Calculated properties

compound	symmetry	case	theory	median mean free path (MFP) of heat-conducting phonons [nm]	median group velocity of heat-carrying phonons [km/s]	median relaxation time of heat-carrying phonons [ps]
CuGa5Te8	P-42m, tetragonal	T/K = 600	r2SCAN+rVV10	36	1.7	20
Ag2AuAlF6	C2/m, monoclinic	T/K = 300	r2SCAN	7.1	1.7	3.6